At the r2SCAN+D3(BJ) level, monoclinic AsSe₂ [#12] shows a conventional cell volume of 305.3 Å³ and a number of atoms in the cell of 12.
According to PBEsol, hexagonal Ti-Pt-Ni-Al compound Ti₂PtNiAl₂ [#187] has a conventional cell volume (Z = 1) of 85.97 Å³.
At the HSE06 level, hexagonal Rh-Zn-Ga-Sn compound Rh₆ZnGaSn₄ [#191] shows a unit cell volume of 223.5 Å³, a number of atoms in the cell of 12 and a volume per atom of 18.63 Å³.
According to r2SCAN+rVV10, orthorhombic BTa₄Te₈ [#55] has a unit cell volume (26 atoms) of 683.5 Å³.
According to PBEsol, hcp Sr has a unit-cell volume of 104.6 Å³ and a number of atoms in the cell of 2.
According to PBE+U, orthorhombic gadolinium copper germanide (Gd₇Cu₈Ge₁₀) [#65] has a volume of the unit cell (50 atoms) of 934.5 Å³ and a volume per atom of 18.69 Å³.
According to r2SCAN+U+rVV10, trigonal MnO₆SiTe [#149] has a unit cell volume (9 atoms) of 96.21 Å³.
According to PBEsol, HfIr2NiSi4 [Pm] has a unit cell volume of 118.1 Å³ and a number of formula units Z of 1.
At the WC level, NaO [P42/mnm] shows a unit-cell volume (8 atoms) of 123.7 Å³.
According to vdW-DF2, CuSnO2 [P4mm] has a volume of the unit cell (Z = 1) of 70.45 Å³.
According to PBE, cubic Ti-Ir-Al compound Ti₄Ir₃Al [#229] has a conventional cell volume (16 atoms) of 245.8 Å³.
At the r2SCAN+rVV10 level, monoclinic AsIrO₅ [#15] shows a cell volume V of 351.1 Å³ and a number of atoms in the cell of 28.
According to HSE06, BaPb2V6O18 [C2] has a unit cell volume (Z = 2) of 831.2 Å³.
At the HSE06 level, monoclinic lutetium molybdenum oxide (LuMoO₄) [#15] shows a unit cell volume of 281.8 Å³ and a number of formula units Z of 4.
According to MACE-MPA-0 (machine-learned potential), rhombohedral C₅Si₄Ti [#160] has a volume of the conventional unit cell (hexagonal axes) of 333.2 Å³ and a number of formula units Z of 3.
According to r2SCAN+D3(BJ), monoclinic copper tantalum niobium oxide (Cu₄TaNb₃O₁₂) [#5] has a cell volume V of 532.1 Å³, a number of atoms in the cell of 40 and a volume per atom of 13.30 Å³.